DFT results

crystal; space group; method; remark; result
Mg6S3Te2Se; P31m, no. 157; DFT (LDA); -; "cell volume V 307.9 Å³; number of atoms in the cell 12; volume per atom 25.66 Å³"
nickeline (NiAs); P63/mmc, no. 194; MACE-MPA-0 (machine-learned potential); -; conventional cell volume (4 atoms) 58.47 Å³
wolframite-type MnMoO4; -; DFT-PBEsol; not the ground state; "unit-cell volume 130.9 Å³; number of formula units Z 2"
NiInZrSe3; Cmcm, no. 63; DFT-r2SCAN; -; "cell volume V (24 atoms) 544.6 Å³; volume per atom 22.69 Å³"
SrPbCu2As2; P-3m1, no. 164; DFT-HSE06; -; unit cell volume (6 atoms) 132.4 Å³
La2Fe2GaGe2Si; P1, no. 1; DFT-r2SCAN; -; "volume of the conventional unit cell 316.8 Å³; number of formula units Z 2; volume per atom 19.80 Å³"
ZrNiAl; P-62m; DFT-PBE; -; "unit cell volume (Z = 3) 144.7 Å³; volume per atom 16.08 Å³"
PtTe5; P2/m, no. 10; rMS-RPBEl; -; "cell volume (6 atoms) 177.2 Å³; volume per atom 29.53 Å³"